{"compound": "γ-LiBO₂", "system": "vacancy on the boron sublattice (V_B), in the growth that favours it most", "method": "r²SCAN with HSE06 band edges", "formation energy at the VBM for charge state +3 [eV]": 1.12, "formation energy at the VBM for charge state +2 [eV]": 1.94, "formation energy at the VBM for charge state +1 [eV]": 3.48, "formation energy at the VBM for charge state 0 [eV]": 5.52, "formation energy at the VBM for charge state -1 [eV]": 8.00, "formation energy at the VBM for charge state -2 [eV]": 10.01}
{"compound": "C₁₆H₁₂N₆Pd", "space_group": "P2₁/c, monoclinic", "method": "r²SCAN+rVV10", "effective mass of electrons at an angle of 3° to the normal of the (100) plane [mₑ]": 1.5, "conduction-band effective mass along b [mₑ]": 1.6, "electron effective mass at 3° from the c axis [mₑ]": 11}
{"compound": "SnZn₄SeTe₄", "space_group": "I4/mmm, tetragonal", "method": "DFT-PBEsol", "density of states N(E) averaged over approximately EF ± 0.2 eV [states/eV per atom]": 0.311}
{"compound": "CoAu₅", "space_group": "C2/m, monoclinic", "method": "DFT (r2SCAN)", "formation energy [eV atom⁻¹]": 0.09}
{"compound": "Ca₂PdIn₃", "space_group": "Pmm2, orthorhombic", "method": "DFT (r2SCAN)", "plasma frequency ωp [eV]": 5.09, "rms band velocity at the Fermi level [×10⁵ m/s]": 7.97, "ρ0 × λ [×10⁻¹⁶ Ω m²]": 16.0, "minimum plasma frequency [eV]": 3.82, "ωp,max [eV]": 6.56, "figure of merit ρλ along the optimal transport axis [×10⁻¹⁶ Ω m²]": 10.6}
{"compound": "rhombohedral PrAlO₃", "method": "DFT (r2SCAN)", "electron–LO-phonon coupling constant αe": 2.26, "conduction-band polaron binding energy [meV]": 165, "polaron effective mass m*p (electron) [mₑ]": 1.1, "average LO phonon energy [meV]": 71}
{"compound": "BaAg₂Ge₂", "space_group": "I4/mmm, tetragonal", "method": "DFT (r2SCAN)", "average frequency weighted by the Ba partial VDOS [cm⁻¹]": 93, "average frequency weighted by the Ag partial VDOS [cm⁻¹]": 81, "average frequency weighted by the Ge partial VDOS [cm⁻¹]": 135}
{"compound": "ZrCo2Sb2", "space_group": "P-3m1", "system": "at 6 GPa", "method": "LAK", "density of states N(E) averaged over approximately EF ± 0.2 eV [states/eV per atom]": 0.623}
{"compound": "orthorhombic CuGeO3", "space_group": "Pmma", "method": "HSE06+D3", "high-frequency dielectric constant ε∞": 3.43, "experimental value": "electronic permittivity 3 (along y)"}
{"compound": "MgSnTe₂", "space_group": "R-3m, rhombohedral", "system": "n-type carriers", "method": "HSE06 + SOC", "(PF/τ)_max (300 K) [×10¹⁰ W/(m K² s)]": 16, "(PF/τ)_max (600 K) [×10¹⁰ W/(m K² s)]": 50, "(PF/τ)_max (900 K) [×10¹⁰ W/(m K² s)]": 93}
{"compound": "Hf₂PdCu₃Al₂", "space_group": "P-4m2, tetragonal", "method": "DFT (r2SCAN)", "N(EF) [per eV per atom]": 0.23}
{"compound": "GeP4", "space_group": "P21/c", "method": "DFT (r2SCAN)", "interband part of Im ε(ω) at a photon energy of 3 eV": 18, "interband part of Im ε(ω) at a photon energy of 5 eV": 13}
{"compound": "Na4CeIn3S8", "space_group": "R-3m", "method": "DFT (r2SCAN)", "n(Ce 5d) per atom summed over filled states": 1.7, "n(In 5s) per atom summed over filled states": 0.9, "occupied In 5s band centre relative to EF [eV]": -7.38, "n(In 5p) per atom summed over filled states": 1.5}
{"compound": "Sc2FeIrGa4", "space_group": "Amm2", "method": "DFT (r2SCAN)", "N(EF) [per eV per atom]": 0.51}
{"compound": "TaCoNi6", "space_group": "P4/mmm", "method": "DFT (r2SCAN)", "abs(CQ) for Co [MHz]": 40.5, "highest Co NQR frequency [MHz]": 8.62}
{"compound": "SrYAuTe₂S", "space_group": "Cmcm, orthorhombic", "method": "r²SCAN+rVV10", "ρ [g/cm^3]": 6.73}
{"compound": "Y₃MgRh₂", "space_group": "P4/mmm, tetragonal", "method": "DFT (r2SCAN)", "calculated energy gap [eV]": 0.00}
{"compound": "CsTmZnTe3", "space_group": "Cmcm", "system": "at 300 K", "method": "r²SCAN+rVV10", "median speed of heat-carrying phonons along the highest-κ direction [km s⁻¹]": 1.2, "median lifetime of heat-carrying phonons along the direction of highest thermal conductivity [ps]": 13}
{"compound": "Sr2Pt2In", "space_group": "C2/c", "system": "(100) surface, 14.9 Å film", "method": "DFT (r2SCAN)", "density of states N(E) averaged over approximately EF ± 0.2 eV [states/eV per atom]": 0.471}
{"compound": "Zr₃CdC", "space_group": "Pm-3m, cubic", "method": "HSE03", "density of states N(E) averaged over approximately EF ± 0.2 eV [states/eV per atom]": 0.449}
{"compound": "TaON", "space_group": "I41md", "method": "DFT (r2SCAN)", "n(Ta 5d) per atom summed over filled states": 2.4, "occupied Ta 5d band centre relative to the VBM [eV]": -3.84, "n(O 2p) per atom summed over filled states": 4.9, "occupied O 2p band centre relative to the VBM [eV]": -3.71, "n(N 2p) per atom summed over filled states": 4.1, "occupied N 2p band centre relative to the VBM [eV]": -2.23}
{"compound": "La₄SiSI₂", "space_group": "P2/m, monoclinic", "method": "r²SCAN+rVV10", "formation energy [eV atom⁻¹]": -1.55}
{"compound": "TaMnB", "space_group": "P-62m, hexagonal", "method": "DFT (r2SCAN)", "minimum manganese–boron bond distance d_min [Å]": 2.14, "minimum tantalum–boron bond distance d_min [Å]": 2.40}
{"compound": "SnO₂", "space_group": "Pnma, orthorhombic", "system": "(001) facet, 11.3 Å film", "method": "HISS", "remark": "doubtful: it includes the strain energy of another functional's geometry", "surface energy σ [J m-2]": 0.92}
{"compound": "C16H14ClNO4", "space_group": "P-1", "method": "r²SCAN+rVV10", "electron effective mass for density of states calculations [mₑ]": 8.2, "effective density of states in the conduction band at 300 K [cm^-3]": 5.9e+20, "gap to the next-higher conduction band [eV]": 0.22, "hole effective mass mp* [mₑ]": 17, "DOS effective mass m*_DOS (holes) [mₑ]": 12, "effective density of states for holes at T = 300 K [cm^-3]": 1e+21}
{"compound": "Sc₆ZrNb", "space_group": "Pmm2, orthorhombic", "method": "hybrid DFT (HSE06)", "density of states N(E) averaged over approximately EF ± 0.2 eV [states/eV per atom]": 0.904}
{"compound": "CsLaMgTe₃", "space_group": "Cmcm, orthorhombic", "system": "(010) facet", "method": "band alignment in G0W0 (on r²SCAN's bands)", "IP (G0W0, most stable surface) [eV]": 4.44, "surface EA (G0W0) [eV]": 1.35}
{"compound": "clinopyroxene CaZnGe2O6", "space_group": "C2/c", "system": "Zn on Ca's site, in the growth that favours it most", "method": "r²SCAN with HSE06 band edges", "formation energy at the VBM for charge state 0 [eV]": 0.66}
{"compound": "C₁₂H₁₆CdK₂N₁₂O₁₆", "space_group": "C2/m, monoclinic", "method": "r²SCAN+rVV10", "EFG Vzz (K) [×10²¹ V/m²]": -0.89, "EFG asymmetry parameter η at the K site": 0.22, "abs(CQ) for K [MHz]": 1.29, "highest K NQR frequency [MHz]": 0.651, "EFG Vzz (Cd) [×10²¹ V/m²]": -8.30, "EFG asymmetry parameter η at the Cd site": 0.81}
{"compound": "Y₄Ga₁₂Ge", "space_group": "Im-3m, cubic", "method": "DFT (r2SCAN)", "interband part of Im ε(ω) at a photon energy of 3 eV": 15, "interband part of Im ε(ω) at a photon energy of 5 eV": 6.7}
{"compound": "Na₃ScCr₂S₆", "space_group": "C2/m, monoclinic", "method": "DFT (r2SCAN)", "abs(CQ) for Cr [MHz]": 0.208, "highest Cr NQR frequency [MHz]": 0.116}
{"compound": "Zn₂SnSiAs₄", "space_group": "I-4, tetragonal", "method": "DFT (r2SCAN)", "remark": "signs depend on the cell's orientation", "purely electronic Pockels coefficient r41 [pm/V]": 3.50, "purely electronic Pockels coefficient r63 [pm/V]": 3.51, "purely electronic Pockels coefficient r51 [pm/V]": 0.66, "purely electronic Pockels coefficient r13 [pm/V]": 0.67}